First-principles data

Within r2SCAN+rVV10, triclinic C₁₆H₁₄INS (space group P1̄) is found to have an average QTAIM charge of C of 0.03 e, an average QTAIM charge of H of 0.09 e, an average QTAIM charge of N of -1.29 e, an average QTAIM charge of S of 0.28 e and an average QTAIM charge of I of -0.73 e.

La vacancy in Li5La5Si4N12 (space group P-4b2) (site 2d at 0 0.5 0.5, in the growth that favours it most) was studied in r2SCAN with HSE06 band edges, where its defect formation enthalpy with the Fermi energy at midgap equals 4.16 eV.